DFT results

* Li2TeO4(100) (#91): the study of adsorption in HSE06 (starting from r2SCAN's structures) H adsorption energy (HSE06) -0.03 eV
* SmCoB (P4/nmm), (001) surface: the study of adsorption in HSE06 (starting from r2SCAN's structures) H adsorption energy (HSE06) -0.69 eV, N adsorption energy (HSE06) -2.29 eV, HSE06 adsorption energy difference ΔE_H* − ΔE_N* 1.59 eV
* SrPd2Zn2(001) (#139): the study of adsorption in HSE06 (starting from r2SCAN's structures) H adsorption energy (HSE06) -0.399 eV
* Zr3Cu4Ge2 (P-62m), (11-20) surface: the study of adsorption in HSE06 (starting from r2SCAN's structures) H adsorption energy (HSE06) -1.10 eV, energy of adsorption of OH from the Heyd–Scuseria–Ernzerhof (HSE06) functional -2.293 eV, HSE06-calculated ΔE_H* − ΔE_OH* 1.20 eV
* ilmenite-type ZnGeO3 (R-3), (0001) surface: the study of adsorption in HSE06 (starting from r2SCAN's structures) (remark: at this coverage) H adsorption energy (HSE06) 1.33 eV
* Sr5Mn5O13(110) (#83): the study of adsorption in HSE06 (starting from r2SCAN's structures) H adsorption energy (HSE06) -1.11 eV
* LaNiRhIn(001) (#51): the study of adsorption in HSE06 (starting from r2SCAN's structures) H adsorption energy (HSE06) -0.135 eV, energy of adsorption of CO from the Heyd–Scuseria–Ernzerhof (HSE06) functional -0.20 eV, HSE06-calculated ΔE_H* − ΔE_CO* 0.06 eV